{"formula": "Ba6(Te2O6)(TeO3)2Cl4", "sg": "C2/m", "xc": "r2SCAN", "barium 5p occupation number per atom": 5.9, "centroid of the occupied Ba 5p PDOS (E_VBM = 0) [eV]": -10.60, "tellurium 5s occupation number per atom": 1.3, "centroid of the occupied Te 5s PDOS (E_VBM = 0) [eV]": -8.09, "tellurium 5p occupation number per atom": 2.0, "centroid of the occupied Te 5p PDOS (E_VBM = 0) [eV]": -3.85}
{"formula": "SnBiSb2", "sg": "R-3m", "xc": "r2SCAN+rVV10", "D_calc [g/cm^3]": 7.92, "E_hull (compound itself excluded from the hull) [meV/atom]": 33, "cohesive energy [eV/atom]": 2.88, "density of states at the Fermi level [per eV per atom]": 0.50}
{"formula": "wolframite InTaO4", "sg": "P2/c", "case": "Cl on O's site, site 4g at 0.24 0.12 0.6", "xc": "r2SCAN with HSE06 band edges", "number of unpaired electrons per defect of charge +1": 0.00, "number of unpaired electrons per defect of charge 0": 1, "number of unpaired electrons per defect of charge -1": 0.00}
{"formula": "Na2CaNpF8", "sg": "I-4m2", "xc": "r2SCAN", "separation of the two highest valence bands in the VBM spin channel [eV]": 0.00, "energy distance to the opposite-spin VBM [eV]": 2.62}
{"formula": "EuAu2Al2", "sg": "P4/nmm, tetragonal", "xc": "PBEsol", "plasma energy of the carriers of each spin [eV]": 2.7, "single-spin density of states at the Fermi energy [per eV per atom]": 0.35, "EPC constant λ (each spin)": 0.35, "transport EPC parameter in each spin channel": 0.37}
{"formula": "AgPO3 (silver(I) metaphosphate)", "sg": "P21/c, monoclinic", "case": "silver self-interstitial, under the most favorable growth conditions for the defect", "xc": "r2SCAN with HSE06 band edges", "remark": "further charges may be stable", "defect formation enthalpy with the Fermi energy at midgap [eV]": 1.27}
{"formula": "CeYC2Br2", "sg": "Cm, monoclinic", "xc": "r2SCAN+rVV10", "average Ce Bader charge [e]": 1.74, "average Y Bader charge [e]": 1.93, "average C Bader charge [e]": -1.12, "average Br Bader charge [e]": -0.72}
{"formula": "Cr5MnCo6", "sg": "Cmmm, orthorhombic", "xc": "r2SCAN", "magnetic moment per atom [μ_B/atom]": 1.6}
{"formula": "La3Hf4N3", "sg": "P21/m, monoclinic", "xc": "r2SCAN", "remark": "the magnetic order is undecided", "largest atomic magnetic moment [Bohr magnetons]": 0.10, "net magnetization [T]": 0.01, "magnitude of the spin polarisation of the Fermi-level density of states [%]": 1}
{"formula": "Sr2InBi4", "sg": "I4/mmm, tetragonal", "xc": "r2SCAN+rVV10", "imaginary part of the interband dielectric function at 0.5 eV": 73, "imaginary part of the interband dielectric function at 0.75 eV": 35, "imaginary part of the interband dielectric function at 1 eV": 27, "imaginary part of the interband dielectric function at 1.25 eV": 24, "imaginary part of the interband dielectric function at 1.5 eV": 16, "imaginary part of the interband dielectric function at 2 eV": 11}
{"formula": "wurtzite zinc monoselenide", "case": "sheared by +1.8% between the [11-20] and [1-100] axes", "xc": "Stillinger-Weber (force field)", "strain-induced change in total energy [meV/atom]": 0.632, "shear stress [GPa]": 0.504}
{"formula": "a-GeTeS (atomic ratio Ge:Te:S = 38:8.7:53.3)", "xc": "r2SCAN+D3", "remark": "a learned potential made the glass", "energy of formation (E_form) [eV/atom]": -0.216}
{"formula": "BaLaZrN3", "sg": "P21/m, monoclinic", "xc": "r2SCAN", "average phonon frequency of the Ba atoms [cm-1]": 99, "average phonon frequency of the La atoms [cm-1]": 128, "average phonon frequency of the Zr atoms [cm-1]": 214, "average phonon frequency of the N atoms [cm-1]": 374}
{"formula": "CsTi2(PO3F)2(PO4)F2", "sg": "P2/c, monoclinic", "xc": "r2SCAN", "oxygen 2p occupation number per atom": 5.0, "centroid of the occupied O 2p PDOS (E_VBM = 0) [eV]": -2.76, "fluorine 2p occupation number per atom": 5.5, "centroid of the occupied F 2p PDOS (E_VBM = 0) [eV]": -3.86}
{"formula": "H2V2O5", "sg": "C2/m, monoclinic", "case": "under biaxial strain of -1.2% in the (001) plane", "xc": "r2SCAN", "average volume per atom [A^3/atom]": 9}
{"formula": "Cu3Sb2", "sg": "Ibam, orthorhombic", "xc": "r2SCAN", "average volume per atom [A^3/atom]": 18}
{"formula": "LaHfTaO6", "sg": "P-31c, trigonal", "case": "hole transport", "xc": "r2SCAN + spin-orbit coupling", "thermoelectric power (TEP) at 900 K with doping of 1e+18 per cubic centimetre [uV/K]": 824, "thermoelectric power (TEP) at 900 K with doping of 1e+19 per cubic centimetre [uV/K]": 625, "thermoelectric power (TEP) at 900 K with doping of 1e+20 per cubic centimetre [uV/K]": 427, "thermoelectric power (TEP) at 900 K with doping of 1e+21 per cubic centimetre [uV/K]": 232}
{"formula": "Pt2BiSbAs2", "sg": "P21", "xc": "optPBE-vdW", "density of electronic states g(E) within roughly 0.4 eV on either side of the Fermi level [states/eV per atom]": 0.250}
{"formula": "TlAsBr4", "sg": "C2/c", "xc": "r2SCAN+rVV10", "me* [m_e]": 0.48}
{"formula": "Sr2CAs2ClBr", "sg": "Cm, monoclinic", "case": "under uniaxial strain of -0.5% in the [010] direction", "xc": "r2SCAN", "remark": "without LO-TO splitting", "highest Γ-point phonon frequency [cm-1]": 1120}
{"formula": "SrCaSF2", "sg": "I4mm, tetragonal", "case": "(1+1) SL", "xc": "PBEsol", "remark": "doubtful", "reciprocal of the direction-averaged inverse hole effective mass [m_e]": 0.975}
{"formula": "Mg5Ga4Sn", "sg": "P4/mmm, tetragonal", "xc": "r2SCAN", "formation energy [eV/atom]": -0.1}
{"formula": "C15 CaPt2", "sg": "Fd-3m", "xc": "PBEsol + spin-orbit coupling", "room-temperature resistivity [micro-ohm cm]": 32}
{"formula": "AuO", "sg": "C2/c, monoclinic", "xc": "HSE06 + spin-orbit coupling", "Seebeck coefficient α at 300 K without doping [uV/K]": 65, "Seebeck coefficient α at 600 K without doping [uV/K]": 35, "Seebeck coefficient α at 900 K without doping [uV/K]": 20}